Calculated properties

TcCsH2Br8 in P-1 was studied in r²SCAN+rVV10 shifted to the HSE06 gap, where its theoretical absorption onset energy minus bandgap equals 0.02 eV, its α at 589 nm (direct transitions only) equals 8.8 per μm and its ideal solar conversion efficiency of a 0.5 micron thick PV cell without phonon-assisted absorption equals 29.1 %.
ReNiBaO6 in C2 was studied in r²SCAN+U shifted to the HSE06 gap, where its theoretical absorption onset energy minus bandgap equals 0.20 eV, its direct absorption onset at α = 10 μm⁻¹ equals 3.39 eV, its α at 589 nm (direct transitions only) equals 0.00 per μm and its ideal solar conversion efficiency of a 0.5 micron thick PV cell without phonon-assisted absorption equals 5.7 %.
In4BiAgS8 in R3m was studied in r²SCAN shifted to the HSE06 gap, where its theoretical absorption onset energy minus bandgap equals 0.47 eV, its direct absorption onset at α = 10 μm⁻¹ equals 2.85 eV, its α at 589 nm (direct transitions only) equals 1.3 per μm and its ideal solar conversion efficiency of a 0.5 micron thick PV cell without phonon-assisted absorption equals 12.2 %.
Y2CaS4 in Pnma was studied in r²SCAN shifted to the HSE06 gap, where its theoretical absorption onset energy minus bandgap equals 0.77 eV, its direct absorption onset at α = 10 μm⁻¹ equals 3.88 eV, its α at 589 nm (direct transitions only) equals 0.00 per μm and its ideal solar conversion efficiency of a 0.5 micron thick PV cell without phonon-assisted absorption equals 3.0 %.
Within r²SCAN shifted to the HSE06 gap, CaZnAs in C2/m is found to have a theoretical absorption onset energy minus bandgap of 0.85 eV, a direct absorption onset at α = 10 μm⁻¹ of 1.77 eV, an α at 589 nm (direct transitions only) of 26 per μm and an ideal solar conversion efficiency of a 0.5 micron thick PV cell without phonon-assisted absorption of 2.0 %.
K2Sb4S7 in C2/c was studied in r²SCAN+rVV10 shifted to the HSE06 gap, where its theoretical absorption onset energy minus bandgap equals 0.32 eV, its direct absorption onset at α = 10 μm⁻¹ equals 2.94 eV, its α at 589 nm (direct transitions only) equals 0.00 per μm and its ideal solar conversion efficiency of a 0.5 micron thick PV cell without phonon-assisted absorption equals 12.1 %.
Ag2BaTe2 in P-1 was studied in r²SCAN+rVV10 shifted to the HSE06 gap, where its theoretical absorption onset energy minus bandgap equals 0.18 eV, its direct absorption onset at α = 10 μm⁻¹ equals 2.40 eV, its α at 589 nm (direct transitions only) equals 3.2 per μm and its ideal solar conversion efficiency of a 0.5 micron thick PV cell without phonon-assisted absorption equals 23.9 %.
Within r²SCAN+rVV10 shifted to the HSE06 gap, Sr4GeI4 in C2/m is found to have a theoretical absorption onset energy minus bandgap of 0.11 eV, a direct absorption onset at α = 10 μm⁻¹ of 1.97 eV, an α at 589 nm (direct transitions only) of 14 per μm and an ideal solar conversion efficiency of a 0.5 micron thick PV cell without phonon-assisted absorption of 26.2 %.